First-principles data

Compound & Space group & System & Functional & Result \\
\hline
double perovskite Ba2YSbO6 & Fm-3m & Mo substituting for Sb, 1 in 4 & r2SCAN & a-axis lattice constant 8.427 Å; average distance from the dopant site to its 6 nearest neighbors 1.975 Å; volume change per atom -0.242 % \\
CoCu & Amm2 & - & PBEsol & a-axis lattice constant 4.060 Å; lattice parameter b 7.431 Å; cell parameter along the c axis 4.320 Å \\